Simulation summary

Formula & Symmetry & Method & Remark & Calculated onset above band gap [eV] & Onset of direct absorption at 10 per μm [eV] & Direct absorption at 589 nm [per μm] & Efficiency of an ideal solar cell 0.5 μm thick by direct absorption [%] \\
\hline
Ca₅Sb₂As₂ & Cmce & r2SCAN+rVV10 shifted to the HSE06 gap & - & 0.46 & 2.46 & 3.6 & 16.8 \\
Tl4Bi2S5 & Pnma & r2SCAN+rVV10 shifted to the HSE06 gap & - & 0.37 & 2.16 & 7.6 & 22.3 \\
ordered Rb₀.₅K₁.₅NpTe₃ & C2/m & r2SCAN+rVV10 shifted to the HSE06 gap & - & 0.15 & 1.84 & 13 & 27.6 \\
lithium rhodium uranium sulfide Li₂Rh₂US₆ & C2/m & r2SCAN shifted to the HSE06 gap & - & 0.06 & 2.28 & 3.5 & 25.0 \\
lithium erbium yttrium selenide Li₂ErYSe₄ & P2/m & r2SCAN shifted to the HSE06 gap & 4f levels left out & 1.15 & 3.61 & 0.00 & 0.8 \\
Rb2Bi2PaS6 & C2/m & r2SCAN+rVV10 shifted to the HSE06 gap & - & 0.19 & 4.42 & 0.00 & 12.1 \\
strontium silver technetium oxide Sr₂AgTcO₆ & P2₁/c & r2SCAN shifted to the HSE06 gap & - & 0.01 & 1.60 & 41 & 33.0 \\
CeBi2NpO8 & P-1 & r2SCAN shifted to the HSE06 gap & - & 0.14 & 2.74 & 0.00 & 18.7 \\
YVS4 & P-1 & r2SCAN+rVV10 shifted to the HSE06 gap & - & 0.22 & 2.72 & 0.00 & 12.2 \\
holmium erbium silver selenide HoErAg₂Se₄ & Cmm2 & r2SCAN shifted to the HSE06 gap & 4f levels left out & 0.53 & 3.08 & 0.0062 & 11.0 \\
cesium sodium neptunium sulfide Cs₃Na₂NpS₆ & C2/m & r2SCAN+rVV10 shifted to the HSE06 gap & - & 0.18 & 2.31 & 0.79 & 19.9 \\
NiCoTeO₆ & P4₂nm & r2SCAN+U shifted to the HSE06 gap & - & 0.20 & 1.03 & 48 & 21.9 \\
ordered SnI₁.₇₅Br₀.₂₅ & P3m1 & r2SCAN+rVV10 shifted to the HSE06 gap & - & 0.42 & 3.15 & 0.00 & 10.1 \\
thulium aluminum carbide TmAl₃C₃ & P6₃/mmc & r2SCAN shifted to the HSE06 gap & 4f levels left out & 1.24 & 2.27 & 5.7 & 5.6 \\
rubidium potassium copper fluoride RbKCuF₆ & P312 & r2SCAN shifted to the HSE06 gap & - & 0.01 & 3.62 & 5.2 & 7.2 \\
ScAl₂CON & R-3m & r2SCAN shifted to the HSE06 gap & - & 1.70 & 3.00 & 0.012 & 2.6 \\